C2H4F7OSb (P21/c) was studied in r2SCAN+rVV10, where its distance between the nearest hydrogen and carbon atoms equals 1.08 Å, its distance between the nearest carbon and oxygen atoms equals 1.23 Å, its distance between the nearest carbon and fluorine atoms equals 1.28 Å and its distance between the nearest antimony and fluorine atoms equals 1.88 Å.

Within r²SCAN, PtGe13Si17P (Pm) is found to have a mean atomic volume of 20.9 Å³/atom.

Ti2Fe2RuIrAl2 (P-4m2) was studied in r²SCAN, where its magnitude of e²qQ/h at the Ru site equals 32.9 MHz, its highest nuclear quadrupole resonance frequency of ruthenium equals 9.78 MHz, its V_zz at the Al nucleus equals -0.23 ×10²¹ V/m², its magnitude of e²qQ/h at the Al site equals 0.818 MHz and its highest nuclear quadrupole resonance frequency of aluminum equals 0.243 MHz.

Within r2SCAN+rVV10, Rb2LaNpSe4 (rubidium lanthanum neptunium selenide) (P2/m) is found to have a hull distance of 1 meV per atom, a cohesive energy of 4.64 eV/atom, a theoretical density of 5.45 g/cm3 and a formation energy per atom including spin-orbit coupling of -1.914 eV/atom.